DFT results

According to DFT (r2SCAN), the Ag-In-Ga compound Ag4In5Ga (C2/m, #12) has a states at the Fermi level of 0.35 per eV per atom.
According to DFT (r2SCAN), the Zr-Co-Bi compound Zr5Co2Bi (I4/mcm, #140) has a states at the Fermi level of 0.97 per eV per atom.
At the DFT (r2SCAN) level, Y7Ir2S2 (Imm2) shows a states at the Fermi level of 0.53 per eV per atom.
At the DFT (r2SCAN) level, the Ba-Ni-Rh-Sn compound BaNiRhSn2 (I-4m2, #119) shows a states at the Fermi level of 0.70 per eV per atom.
At the DFT (r2SCAN) level, Cs2EuV4O12 (P4/mmm) shows a states at the Fermi level of 0.42 per eV per atom.
At the DFT (r2SCAN) level, the Mg-Hf-Al compound Mg16HfAl12 (R3m, #160) shows a states at the Fermi level of 0.37 per eV per atom.
According to DFT (r2SCAN), the Mg-Pt-Au compound Mg6Pt2Au (Immm, #71) has a states at the Fermi level of 0.30 per eV per atom.
At the DFT (r2SCAN) level, Ti4Co2Ga5 (P2/m) shows a states at the Fermi level of 0.37 per eV per atom.
According to DFT (r2SCAN), the Y-Pt-Zn compound Y5PtZn4 (P4/mmm, #123) has a states at the Fermi level of 0.76 per eV per atom.
At the DFT (r2SCAN) level, the La-Sc-Mg compound La8ScMg2 (C2/m, #12) shows a states at the Fermi level of 1.24 per eV per atom.
According to DFT (r2SCAN), YNiSi2 (R-3m) has a states at the Fermi level of 0.30 per eV per atom.
According to r2SCAN+U, Mo2O5 (I-4) has a states at the Fermi level of 0.014 per eV per atom.
According to DFT (r2SCAN), the Ba-Pd-In-Sn compound Ba2Pd3InSn4 (P-4m2, #115) has a states at the Fermi level of 0.42 per eV per atom.
According to DFT (r2SCAN), Nb2Ru3Sn (Cmmm) has a states at the Fermi level of 0.87 per eV per atom.
According to DFT (r2SCAN), the Ta-V-Mo compound TaV6Mo5 (Cmmm, #65) has a states at the Fermi level of 0.91 per eV per atom.
According to DFT (r2SCAN), the Y-Fe-In compound Y12Fe6In (Im-3, #204) has a states at the Fermi level of 0.84 per eV per atom.
According to DFT (r2SCAN), the Ti-Ir-Zn compound Ti5IrZn4 (P4/mmm, #123) has a states at the Fermi level of 0.57 per eV per atom.
At the DFT (r2SCAN) level, the Zr-Fe-Al compound Zr2Fe15Al2 (R-3m, #166) shows a states at the Fermi level of 0.65 per eV per atom.
According to DFT (r2SCAN), the Sr-Pt-Au-In compound Sr2PtAu3In4 (P-4m2, #115) has a states at the Fermi level of 0.46 per eV per atom.
According to DFT (r2SCAN), the Y-Ru-Sn compound Y5Ru4Sn (P4/mmm, #123) has a states at the Fermi level of 0.47 per eV per atom.
At the DFT (r2SCAN) level, the Pt-Cu-Al compound PtCu5Al2 (Pbam, #55) shows a states at the Fermi level of 0.32 per eV per atom.
At the DFT (r2SCAN) level, the Ca-La-Mg compound CaLa4Mg2 (R-3m, #166) shows a states at the Fermi level of 1.15 per eV per atom.
At the DFT (r2SCAN) level, scandium vanadium silicide (ScVSi) (P4/nmm, #129) shows a states at the Fermi level of 0.50 per eV per atom.
At the DFT (r2SCAN) level, La2Ru5B4 (Fmmm) shows a states at the Fermi level of 0.61 per eV per atom.
According to r2SCAN+rVV10, yttrium indium selenide (Y6InSe5) (C2/m, #12) has a states at the Fermi level of 0.38 per eV per atom.
At the DFT (r2SCAN) level, Nd2AuP2O (C2/m, #12) shows a states at the Fermi level of 0.065 per eV per atom.
At the r2SCAN+rVV10 level, strontium calcium lanthanum selenide (Sr2CaLaSe4) (P2/m, #10) shows a states at the Fermi level of 0.26 per eV per atom.
According to DFT (r2SCAN), the Ca-Mg-Pt compound Ca2Mg3Pt2 (C2/m, #12) has a states at the Fermi level of 0.47 per eV per atom.
According to r2SCAN+rVV10, bismuth americium sulfide (Bi3AmS6) (P21/m, #11) has a states at the Fermi level of 0.28 per eV per atom.
At the r2SCAN+rVV10 level, the Hg-In-Bi compound Hg2InBi5 (Cm, #8) shows a states at the Fermi level of 0.37 per eV per atom.
According to r2SCAN+rVV10, cobalt iridium niobium selenide (Co2IrNb4Se12) (C2/m, #12) has a states at the Fermi level of 0.20 per eV per atom.
At the DFT (r2SCAN) level, lanthanum iron boride (LaFe2B2) (I4/mmm, #139) shows a states at the Fermi level of 0.45 per eV per atom.